- Tl3Tb2HoSe6 (C2/m, no. 12): r2SCAN+rVV10 distance between the nearest holmium and selenium atoms 2.85 angstrom, distance between the nearest terbium and selenium atoms 2.87 angstrom, distance between the nearest thallium and selenium atoms 3.28 angstrom
- NaAgAl2(CO3)2(OH)4 (C2/m, no. 12): derived from HSE06, and from the study of self-trapping (r2SCAN, with the carrier's self-interaction removed), with any spin-orbit correction computed bandgap with any SOC correction, minus the depth of the hole polaron level 2.85 eV
- Fr4HgP2 (R-3m, no. 166): r2SCAN+rVV10 splitting of the top two valence bands 0.31 eV
- In4SnS3 (I4/mmm, no. 139): HSE lowest optical phonon frequency at Γ (imaginary shown as negative) -40.86 cm^-1
- TiAu2Zn2 (Cmcm, no. 63): r²SCAN density of states at the Fermi level with spin-orbit coupling 0.44 per eV per atom
- ZrGeTe4(010) [Cmc21] covered by Si(110) [Fd-3m]: r2SCAN+rVV10 with HSE06 band edges valence band offset (Si relative to ZrGeTe4) -0.22 eV, conduction band offset (Si relative to ZrGeTe4) 0.26 eV
- rutile SnO2 (P42/mnm), Zn on Sn's site next to interstitial H: r²SCAN pair binding energy (Zn_Sn[-1] + H_i[+1] → (Zn_Sn-H_i)[0], energy released on pairing) 1.00 eV, pair binding energy (Zn_Sn[-2] + H_i[+1] → (Zn_Sn-H_i)[-1], energy released on pairing) 1.37 eV
- Sc4ZrAl2 (R-3m, no. 166): r²SCAN logarithmic volume derivative of the magnetic moment 6.51, bulk modulus (K) 69.0 GPa
- UPCl10 (P-1, no. 2): r2SCAN+rVV10 size of the spin moment per uranium atom with spin-orbit interaction included 0.99 μB, net spin moment with SOC 0.93 μB per formula unit
- wurtzite MgSe (P63mc), +1% biaxial strain in the (0001) plane: GGA-PBEsol ε(0) 7.4
- ordered NbSe0.5S0.5 (Cm, no. 8), -2% biaxial strain parallel to (001): AM05 density of states N(E) averaged over approximately EF ± 0.4 eV 0.631 states/eV per atom
- HfNbCSi (R3m, no. 160): MACE-MPA-0 (machine-learned potential) bulk modulus B0 160 GPa